Computed values

Compound & Space group & Case & Method & Remark & Result \\
\hline
antifluorite dilithium selenide & - & +0.8% [001] uniaxial strain & r2SCAN & - & direction-averaged hole mass mh (harmonic mean) 0.621 m0; strain energy 0.213 meV atom⁻¹; applied uniaxial stress (σ > 0 for tension) 0.508 GPa \\
CaAl2HfO6 & Imm2 & - & PBE & - & direction-averaged hole mass mh (harmonic mean) 1.191 m0 \\
BeCdSSe & P3m1 & ε_biax = -0.75% in the (0001) plane & PBEsol & - & direction-averaged hole mass mh (harmonic mean) 0.340 m0; Voigt–Reuss–Hill shear modulus 26.21 GPa; E_Hill 69.31 GPa; elastic stiffness coefficient c11 87.79 GPa; elastic stiffness coefficient c12 44.87 GPa \\
Pb2YTaF12 & C222 & - & LDA & doubtful & direction-averaged hole mass mh (harmonic mean) 1.797 m0 \\